DFT results

formula & symmetry & case & method & E(+1/0) - E_VBM [eV] & E_CBM - E(+1/0) [eV] & E(0/-1) - E_VBM [eV] & E_CBM - E(0/-1) [eV] \\
\hline
Na₄O₈Pt₃Ti & C2/m, #12 & F_O, 8j, frac. coords. 0.04 0.26 0.32 & HSE06 & 1.14 & 1.02 & 1.23 & 0.94 \\